Calculated properties

Within r²SCAN, MnFeCoGa (space group No. 47) is found to have a cobalt electric field gradient (Vzz) of -1.80 ×10²¹ V/m², a cobalt electric field gradient (EFG) asymmetry parameter of 0.31, a size of the Co NMR quadrupolar coupling CQ of 18.3 MHz, a highest nuclear quadrupole resonance frequency of cobalt of 3.89 MHz, a gallium electric field gradient (Vzz) of 0.79 ×10²¹ V/m² and a gallium electric field gradient (EFG) asymmetry parameter of 0.76.
wurtzite ZnSe (space group P63mc) (+1.5% uniaxial strain along [11-20]) was studied in PET-MAD-S 1.6 (machine-learned potential), where its total energy per atom referenced to zero strain equals 1.177 meV atom⁻¹ and its uniaxial stress σ (positive in tension) equals 1.127 GPa.
Within r²SCAN, PtNiAl2 (space group No. 225) is found to have a formation energy per atom of -0.87 eV/atom.
YbYGe2O7 (space group No. 5) was studied in r²SCAN, where its formation energy per atom equals -2.73 eV/atom.
PrBi (praseodymium monobismuthide) (space group No. 123) was studied in r2SCAN+rVV10, where its mean Bader effective charge QB of Pr equals 1.22 e and its mean Bader effective charge QB of Bi equals -1.22 e.
Nd2Ni2In (space group No. 127) was studied in r2SCAN+rVV10, for the best-conducting or the mean polarisation (remark: above a zero of ε1 at 1.23 eV that is too damped to count), where its lowest plasmon excitation energy (polarization-averaged or polarized along the best-conducting direction) equals 13.03 eV.
Mn6AlGe (space group No. 123) was studied in r²SCAN, where its size of the Ge NMR quadrupolar coupling CQ equals 6.50 MHz and its highest nuclear quadrupole resonance frequency of germanium equals 1.08 MHz.
Within r²SCAN, Sc2ZrNiIr2Al3 (space group Amm2) is found to have an electronic density of states at the Fermi level N(EF) of 0.68 per eV per atom.